DFT results

Formula; Space group; Case; Theory; Remark; Result
LaMn3Cr4O12; Im-3, cubic; at 300 K; r2SCAN+U; -; "lattice thermal conductivity κ_pure of isotopically pure material 18 W m⁻¹ K⁻¹; constant-volume heat capacity 3.01 MJ/(m³ K); heat-capacity-weighted anharmonic linewidth-to-frequency ratio in percent 0.97; third-order force as a percentage of the second-order force for classical thermal displacements 13"
ZrTiPd; P4/nmm, tetragonal; -; HSE06; -; compression modulus 140 GPa
Sc2Nb4In3C3; C2/c, monoclinic; -; r2SCAN; -; enthalpy of formation -0.6 eV atom⁻¹
AgCu3Al3; R3m, rhombohedral; (11-20) face, 5.5 Å film; HSE06; doubtful: it includes the strain energy of another functional's geometry; surface energy γ 1.0 J/m^2
PtP2S6; C2, monoclinic; -; r2SCAN with spin–orbit coupling; The undoped crystal's own electrons and holes change the coefficient by 10 μV/K or more up to 10¹⁸ per cm³ at 900 K, and the second set's often at heavier doping and lower temperature too. Those values hang on the gap, and on giving electrons and holes the same relaxation time. r2SCAN usually makes a gap too narrow. HSE06 gives these bands a gap of 1.85 eV; "undoped thermopower S at 600 K with relaxation time inversely proportional to the DOS -204 μV/K; undoped thermopower S at 900 K with relaxation time inversely proportional to the DOS -165 μV/K"
Pnma Ca2SiO4(010)/R-3 MgPdF6(01-12) heterojunction; -; -; r2SCAN+rVV10 with HSE06 band edges; -; "valence-band offset (Ca2SiO4 minus MgPdF6) 2.17 eV; conduction-band offset (Ca2SiO4 minus MgPdF6) 3.87 eV"
Fr2NaScI6; Fm-3m, cubic; -; r2SCAN+rVV10; -; enthalpy of formation -1.6 eV atom⁻¹
glassy Ge33.33O66.67 (at.%); -; electrons trapped by the film itself; HSE06; "this method failed its lab check; a learned potential made the glass"; "SD of the (-1/-2) level above E_V over sites 0.42 eV; SD of the (0/-2) level above E_V over sites 0.41 eV"
SrLaON; R3m, rhombohedral; -; r2SCAN; -; "mean Bader charge on strontium atoms 1.49 e; mean Bader charge on lanthanum atoms 1.86 e; mean Bader charge on oxygen atoms -1.49 e; mean Bader charge on nitrogen atoms -1.86 e"
VCoIrAl; F-43m, cubic; -; r2SCAN with spin–orbit coupling; -; "cobalt orbital moment m_orb for S ∥ a 0.015 Bohr magnetons; iridium orbital moment m_orb for S ∥ a -0.009 Bohr magnetons"
MgCdZn2O4; Pmm2, orthorhombic; -; rVV10; -; "ρ 5.170 g/cc; average distance from each atom to its closest neighbor 2.018 angstrom; length of lattice vector a 3.343 angstrom; unit-cell edge length b 6.770 angstrom; lattice parameter c 4.705 angstrom; average of the 4 shortest interatomic distances from the Cd site 2.213 angstrom"
Li6OsN4; P42/nmc, tetragonal; -; r2SCAN; -; "maximum on-site magnetic moment 0.63 Bohr magnetons; magnetization 0.00 T; energy advantage of parallel spin alignment over the best alternative arrangement -13 meV per magnetic atom"